Li2PbOsCl8 [P-1], 189Os Mössbauer spectrum / r2SCAN+rVV10 / Os Mössbauer isomer shift with respect to the ¹⁸⁹Ir source: 1.01 mm/s